Calculated properties

Ge2Te3 (P-31m, no. 162), (0001) surface
functional: r2SCAN+D4
work function: 5.04 eV

YSc6Zr (P-6m2, no. 187), (10-11) surface, top layer ScZr, then YSc
functional: DFT-r2SCAN
work function: 3.19 eV

CoNiCu3Al5 (P4mm, no. 99), (110) surface, 4.1 Å slab
functional: DFT-HSE06
remark: doubtful
work function: 4.67 eV

HfNb2Mo (Fm-3m), (310) surface
functional: DFT-r2SCAN
work function: 3.60 eV